Simulation summary

compound; space group; functional; result
CaY₃ZnGaSe₈; No. 31; r²SCAN+rVV10; unit cell volume (28 atoms) 770.6 Å³
In₂Al₂PSb₃; No. 160; DFT (LDA); "unit cell volume (hexagonal axes) 693.0 Å³; number of formula units Z 3; volume per atom 28.88 Å³"